With DFT-HSE06, we obtain for LiYS2 (R-3m) a clamped-ion dielectric permittivity ε(∞) of 5.14, an optical refractive index of 2.27, a refractive index anisotropy (Δn) of 0.170, an optical reflectivity at photon energies below Eg of 0.150 and an αel of 11.3 Å³ per formula unit.